| Crystal | Symmetry | Case | Theory | Result |
|---|---|---|---|---|
| Ge5C | I-4m2, no. 119 | - | PET-OMAD-S (machine-learned potential) | elastic constant C44 55.28 GPa; Poisson's ratio (Hill average) 0.273; Vickers hardness (empirical estimate) 7.032 GPa; longitudinal speed of sound in a polycrystal 5.183 km/s; transverse speed of sound in a polycrystal 2.895 km/s; elastic Debye temperature 361.6 K |
| K3BiF6 | R3, no. 146 | - | DFT-HSE06 | theoretical least direct gap 6.31 eV; density 3.58 g/cm³; energy above competing phases -1 meV/atom |
| TiMoC | R3m, no. 160 | - | DFT-PBEsol | resistivity times mean free path, ρλ (in the basal plane) 13.98 10⁻¹⁶ Ω m²; resistivity times mean free path, ρλ (along c) 11.84 10⁻¹⁶ Ω m² |
| cobalt aluminide | P4/mmm, no. 123 | fixed TaAl cell | DFT-r2SCAN | magnetic moment 0.92 μB per atom |